With the study of a defect in DD-RSH-CAM (with r2SCAN's lattice and size correction), we obtain for a H_i center in RbGa3O5 (space group P2_12_12_1) a DD-RSH-CAM donor ionization energy of 0.81 eV, an EA − E_VBM of the defect (DD-RSH-CAM) of 5.61 eV, a DD-RSH-CAM depth of the defect's deepest level from the nearer band edge of 0.81 eV and an E_f(H_i⁺) at the VBM (DD-RSH-CAM, relative to H2 gas) of -4.14 eV.
With the study of a defect in DD-RSH-CAM (with r2SCAN's lattice and size correction), we obtain for O vacancy in Nd2O3 (space group R-3c) (remark: 4f levels left out) a DD-RSH-CAM donor ionization energy of 1.40 eV, an EA − E_VBM of the defect (DD-RSH-CAM) of 5.91 eV and a DD-RSH-CAM depth of the defect's deepest level from the nearer band edge of 2.40 eV.